[MACE-MPA-0 (machine-learned potential)] PdAg4Cd2Au (space group R-3m): unit cell volume (hexagonal axes, 24 atoms) = 440.5 Å³
[BLYP] N4NbTaTi2 (space group I4/mmm): unit-cell volume = 170.8 Å³, number of atoms in the cell = 16